Task: estimate the HSE06 result for SnBaS₂ in No. 14.
Answer: modulus of elasticity (HSE06) 36 GPa, shear modulus 13.9 GPa, bulk modulus K at the HSE06 level 27 GPa and isotropic aggregate Poisson's ratio 0.283